Computed values

At the r²SCAN+rVV10 level, non-crystalline Hf₀.₆₇Sc₀.₃₃O₁.₈₃₅ (remark: a learned potential made the glass; this method failed its lab check; its conductivities tend to be low) shows a κAF(100 K) of 0.408 W/(m K), a κAF(150 K) of 0.582 W/(m K), a κAF(200 K) of 0.713 W/(m K), a κAF(250 K) of 0.807 W/(m K), a κAF(400 K) of 0.956 W/(m K) and a κAF(500 K) of 1.00 W/(m K).

According to r²SCAN+rVV10, non-crystalline silicon-nitrogen (60 at.% Si and 40 at.% N, 2.742 g/cm3) (remark: a learned potential made the glass; this method failed its lab check; its conductivities tend to be low) has a κAF(100 K) of 0.479 W/(m K), a κAF(150 K) of 0.720 W/(m K), a κAF(200 K) of 0.882 W/(m K), a κAF(250 K) of 0.990 W/(m K), a κAF(400 K) of 1.16 W/(m K) and a κAF(500 K) of 1.21 W/(m K).